{"formula": "In2GaSb3", "sg": "Imm2", "xc": "GGA-PBEsol", "unit cell volume (12 atoms) [Å³]": 387.2, "volume per atom [Å³]": 32.27}
{"formula": "Cd₆GeO₈", "sg": "Fm3̄m, #225", "xc": "r²SCAN", "conventional cell volume (Z = 4) [Å³]": 794.4}
{"formula": "Li₂NbVO₆", "sg": "R3, #146", "xc": "SevenNet-l3i5 (machine-learned potential)", "unit-cell volume (hexagonal axes) [Å³]": 329.8, "number of formula units Z": 3}
{"formula": "LuY4", "sg": "I4/m", "xc": "PET-OMAD-S (machine-learned potential)", "unit-cell volume (Z = 2) [Å³]": 300.1, "volume per atom [Å³]": 30.01}